zircon-type ScVO4 by GGA-PBEsol → conventional cell volume 279.6 Å³, number of atoms in the cell 24
LiMg2ZnInO5 (space group #8) by r²SCAN → conventional cell volume 198.2 Å³, number of formula units Z 2
Be2SSe (space group #115) by r²SCAN → conventional cell volume (4 atoms) 63.08 Å³, volume per atom 15.77 Å³
orthorhombic AgInSe2 by HSE → conventional cell volume (16 atoms) 453.2 Å³